compound  symmetry  functional  electronic DOS in a window of about ±0.2 eV centered on the Fermi energy [states/eV per atom]  average vF [10⁵ m/s]
HfZrAg2  P4mm  vdW-DF3-opt2  0.543  4.774